Computed values

Ca2LaNbO6 (space group I4/m); DFT (r2SCAN); cell volume V (Z = 2) 289.8 Å³; volume per atom 14.49 Å³